Simulation summary

GFN1-xTB (tight binding) gives In6GaAlN8 (P3m1, trigonal) a cell volume V of 255.9 Å³ and a number of formula units Z of 1.
r2SCAN meta-GGA predicts that Pt6Pb2P (I4/mmm, tetragonal) has a unit cell volume (18 atoms) of 324.7 Å³.
r²SCAN+U gives MnV2O6 (P-31m) a volume of the conventional unit cell of 92.16 Å³ and a number of atoms in the cell of 9.
r²SCAN+D3(BJ)-ATM gives LiAuH2 (R-3m, rhombohedral) a cell volume (hexagonal axes) of 124.7 Å³ and a number of formula units Z of 3.
r²SCAN+rVV10 predicts that SiB4CP4 (Cm, monoclinic) has a cell volume of 908.8 Å³ and a number of formula units Z of 8.
r2SCAN meta-GGA predicts that Cd2SiGeAs4 (I-4, tetragonal) has a unit-cell volume of 394.3 Å³ and a number of formula units Z of 2.
r2SCAN meta-GGA predicts that Al3BiAsSb (P3m1) has a unit-cell volume of 168.2 Å³ and a number of atoms in the cell of 6.
PET-OMAD-S (machine-learned potential) gives Zr2NbC3 (Immm, orthorhombic) a cell volume V (12 atoms) of 144.8 Å³ and a volume per atom of 12.07 Å³.
PET-OMat-S (machine-learned potential) predicts that Mo7Rh3 (P3m1, trigonal) has a cell volume V (Z = 1) of 153.8 Å³.
r2SCAN meta-GGA gives LiThGeF7 (P1, triclinic) a conventional cell volume of 145.4 Å³ and a number of atoms in the cell of 10.
rSCAN predicts that Ba2TiPbO6 (Fm-3m, cubic) has a unit cell volume of 564.8 Å³ and a number of formula units Z of 4.
HSEsol gives KInTe2 (I-4m2, tetragonal) a unit cell volume (8 atoms) of 283.2 Å³.
r²SCAN+U gives LaNiO2 (P4/mmm, tetragonal) a cell volume V of 53.00 Å³ and a number of formula units Z of 1.
r2SCAN meta-GGA gives Rb2CdZnF6 (Fm-3m, cubic) a unit cell volume of 619.6 Å³ and a number of formula units Z of 4.
r²SCAN+rVV10 predicts that CsZr2Te6 (Immm, orthorhombic) has a cell volume V (Z = 2) of 599.0 Å³.
r²SCANh predicts that Ag7Cd4SnGe4S16 (P1, triclinic) has a volume of the unit cell of 749.4 Å³ and a number of formula units Z of 1.